Calculated properties

Q: What does r²SCAN give for cubic La₁₂Fe₆Sb in Im3̄, no. 204?
A: The net moment is 0.00 μB per formula unit.

Task: estimate the r²SCAN result for monoclinic Li₃RhO₃ in Cm, no. 8.
Answer: net magnetic moment 0.00 μB per formula unit

Task: estimate the r²SCAN result for hexagonal CaMgPd in P6̄2m, no. 189.
Answer: total magnetic moment 0.00 μB/formula unit

Task: estimate the r²SCAN result for orthorhombic Ag₂InAlTe₄ in P222₁, no. 17.
Answer: net moment per formula unit 0.00 μB

Q: What does PBEsol give for CoPt in P63/mmc?
A: The net moment is 2.18 μB per formula unit.

Q: What does HSE06 give for Fe4ZnGa3 in R-3m (remark: doubtful: the run may have ended in a false, metastable or unconverged electronic or spin state; another spin order may be lower)?
A: The total spin moment is 9.85 μB/formula unit.

Task: estimate the r²SCAN result for orthorhombic ZrNb₂Ni₂B₄ in Immm, no. 71.
Answer: total spin moment per formula unit 0.00 μB

Q: What does HISS give for cubic CdEr₃N in Pm3̄m, no. 221 (remark: another spin order may be lower)?
A: The magnetic moment is 9.10 μB per formula unit.

Q: What does r²SCAN give for tetragonal ThIrAu in P4/nmm, no. 129?
A: The net magnetic moment is 0.00 μB/formula unit.

Q: What does r²SCAN give for orthorhombic Y₄Co₁₈NiOs in Imm2, no. 44?
A: The magnetic moment is 30.85 μB per formula unit.

Q: What does PBEsol give for tetragonal MnCu₃Al₂ in P4/mmm, no. 123 (remark: not the ground state)?
A: The net moment is 3.57 μB per formula unit.

Task: estimate the r²SCAN result for triclinic Sc₄Ge₃O₁₂ in P1̄, no. 2.
Answer: magnetic moment 0.00 μB per formula unit

Task: estimate the r²SCAN+rVV10 result for Ca5Bi6NiO12Cl6 in Pm.
Answer: total magnetic moment per formula unit 0.00 μB

Q: What does HSE06 give for triclinic CsInWO₄BrCl in P1̄, no. 2?
A: The total spin moment is 0.00 μB/formula unit.

Task: estimate the r²SCAN result for tetragonal MnCo₇ in P4/mmm, no. 123 (remark: another spin order may be lower).
Answer: total magnetic moment per formula unit 12.10 μB

Task: estimate the r²SCANh result for LaBiTc2O10 in Pc.
Answer: net moment 0.00 μB/formula unit

Task: estimate the r²SCAN result for Pd2AgRu in Fm-3m (remark: another spin order may be lower).
Answer: magnetic moment 3.15 μB per formula unit

Task: estimate the r²SCAN result for tetragonal Cs₄Pb₄Sn₅ in I4mm, no. 107.
Answer: net magnetic moment 0.00 μB per formula unit

Task: estimate the r²SCAN result for tetragonal BaMnAsH in P4/nmm, no. 129.
Answer: total magnetic moment 0.00 μB per formula unit

Task: estimate the r²SCAN result for trigonal RbSc₂Hf₄B₁₀O₂ in P3m1, no. 156.
Answer: total magnetic moment 0.00 μB/formula unit

Task: estimate the r²SCAN result for orthorhombic AgZnGaS₃ in C222, no. 21.
Answer: total spin moment 0.00 μB per formula unit

Q: What does r²SCAN+rVV10 give for RbGdSe2 in R-3m?
A: The net magnetic moment is 0.00 μB/formula unit.

Q: What does r²SCAN+U give for monoclinic K₂HgFe₂O₅ in P2/c, no. 13?
A: The magnetic moment is 0.00 μB/formula unit.

Q: What does r²SCAN+rVV10 give for ZrCuSiAs-type LaZnAsO in P4/nmm, no. 129?
A: The net moment is 0.00 μB/formula unit.

Task: estimate the r²SCAN+U result for orthorhombic SrAcCoO₄ in Ama2, no. 40.
Answer: magnetic moment per formula unit 2.00 μB

Q: What does r²SCAN+rVV10 give for roquesite (CuInS₂)?
A: The magnetic moment per formula unit is 0.00 μB.

Q: What does r²SCAN give for orthoferrosilite (FeSiO₃) (remark: in its own antiferromagnetic order)?
A: The total spin moment is 0.00 μB/formula unit.

Q: What does r²SCAN give for orthorhombic GeF₂ in P2₁2₁2₁, no. 19?
A: The magnetic moment per formula unit is 0.00 μB.

Task: estimate the rVV10 result for monoclinic TaMnSe₅ in P2₁/m, no. 11 (remark: not the ground state).
Answer: total spin moment per formula unit 3.65 μB

Task: estimate the rVV10 result for tetragonal UAs₂ in P4/nmm, no. 129 (remark: other calculations of this phase find no net moment).
Answer: magnetic moment per formula unit 1.57 μB

Q: What does HSE06 give for tetragonal CrCoPt₂ in P4/mmm, no. 123?
A: The net magnetic moment is 6.00 μB/formula unit.

Q: What does r²SCAN+rVV10 give for triclinic Sm₄(HO₂)(SeO₄)₄(OH)₃·4H₂O in P1, no. 1 (remark: 4f moments left out)?
A: The magnetic moment is 0.00 μB/formula unit.